Computed values

Crystal, Space group, System, Functional, Remark, Result
molysite (ferric chloride), No. 148, 600 K, r2SCAN+U+rVV10, -, upper cut-off frequency enclosing 50% of the integrated spectral thermal conductivity κ(ω) 49 cm^-1; upper cut-off frequency enclosing 90% of the integrated spectral thermal conductivity κ(ω) 133 cm^-1
Hf3Al2N, P4132, -, r2SCAN, -, elastic modulus c11 290 GPa; elastic modulus c12 93.6 GPa; elastic modulus c44 98.2 GPa
Y4Bi3Sb, No. 221, -, r2SCAN+rVV10, -, heat of formation -1.2 eV atom⁻¹
Sr2BiGeSe5, Cmc21, -, r2SCAN+rVV10, -, number of 6s electrons per bismuth atom in filled states 2.0; occupied Bi 6s band center relative to the Fermi level -11.54 eV; number of 6p electrons per bismuth atom in filled states 2.3; number of 4s electrons per germanium atom in filled states 1.5; occupied Ge 4s band center relative to the Fermi level -9.20 eV; number of 4p electrons per germanium atom in filled states 2.2
Ta3Ir5, Amm2, at 12 GPa, r2SCAN, -, minimum optical phonon frequency ω_min at the Γ point (imaginary modes negative) 89.05 cm^-1
ordered Cs1.5Li1.5Bi, No. 166, -, LDA, -, volume 38 A^3/atom
Ca2Si5N8, No. 9, "(110) slab, terminated by SiN (out of SiN2), with N beneath, from the bulk band edges", r2SCAN, -, surface ionisation energy 5.5 eV
Pd7SnSe2, I4/mmm, -, r2SCAN, -, calculated Eg^SOC 0.00 eV
Li4FeSbO6, No. 5, (021) slab, r2SCAN+U, -, surface energy σ 1.1 J/m2
HgIBr3, No. 12, -, r2SCAN+rVV10, -, reflectance dip wavelength 670 nm; reflectance at the dip 13 %
VMo2AlN4, No. 156, -, HSE06, doubtful: it includes the strain energy of another functional's geometry, heat of formation -0.6 eV atom⁻¹
Ba2In3Ge2, C2/m, -, r2SCAN, -, shear modulus G 17.2 GPa; Young modulus 44.2 GPa; Poisson's ratio 0.28; mass density 6.12 g/cm³; modulus of hydrostatic compression 32.6 GPa; universal anisotropy index A^U 1.1